With SCAN, we obtain for C15 ZrV2 (Fd-3m) a spin moment of V of 1.49 μB.